DFT results

WCuNi2 (space group I-4m2, no. 119) by EAM (force field) (remark: doubtful: it relaxed to a cell whose proportions differ from the given one's by over 8%) → stiffness matrix element C11 207.7 GPa, stiffness matrix element C12 301.1 GPa, stiffness matrix element C13 152.2 GPa, stiffness matrix element C33 219.3 GPa, stiffness matrix element C44 87.39 GPa
VHfCN (space group I4_1md, no. 109) by SevenNet-l3i5 (machine-learned potential) (remark: without LO-TO splitting) → top zone-centre optical mode 597 cm^-1
Zr2MnCo6Sn3 (space group Immm) by PET-OMat-S (machine-learned potential) → average volume per atom 14.9 Å^3/atom
Ta3Rh (space group Fm-3m) by rSCAN → heat of formation -0.22 eV per atom
Ag3SbO4 (space group Pmn2_1, no. 31) by HSE06 hybrid DFT → magnetization M 0.00 μB/atom
TmNiGe2 (space group Cmcm) by r2SCAN meta-GGA → ε′(633 nm) 3.2, imaginary part of the dielectric function at 633 nm 16
Y4Ga2O9 (space group P2_1/c, no. 14), at a temperature of 600 K by r2SCAN meta-GGA → κL along a in a single 100 nm grain 1.6 W/m·K, single-grain lattice thermal conductivity κl (b axis, 100 nm grain) 1.5 W/m·K, c-axis lattice thermal conductivity of a single 100 nm grain 1.4 W/m·K
sphalerite-type CdSe, ε_[111] = -2.4%, uniaxial by PET-OMat-S (machine-learned potential) → average κL at 300 K 9.241 W/m·K, κL perpendicular to c at 300 K 9.428 W/m·K, c-axis phonon thermal conductivity κph at T = 300 K 8.867 W/m·K, average lattice thermal conductivity of the isotopically pure crystal at 300 K 9.521 W/m·K; vs measured: unstrained CdSe (hexagonal, P63mc): thermal conductivity = 6.9 W/(m K) (single crystal, along c); unstrained CdSe (hexagonal, point group 6mm, P63mc): thermal conductivity = 6.2 W/(m K) (single crystal, in the basal plane, 293 K); unstrained CdSe (wurtzite, P63mc): thermal conductivity = 0.09 W/(cm K) (300 K)